Calculated properties

At the r2SCAN+U level, monoclinic CuAu₂F₈ [P2₁/c, No. 14] shows a conventional cell volume (Z = 2) of 302.3 Å³.
According to PET-OMAD-S (machine-learned potential), Sc3ZnIn3Si2 [P-62m] has a conventional cell volume (9 atoms) of 172.5 Å³.
According to SevenNet-0 (machine-learned potential), tetragonal WFe₂Al [P4/mmm, No. 123] has a conventional cell volume (4 atoms) of 52.30 Å³.
According to DFT (r2SCAN), potarite (PdHg) [P4/mmm] has a conventional cell volume of 35.37 Å³ and a number of atoms in the cell of 2.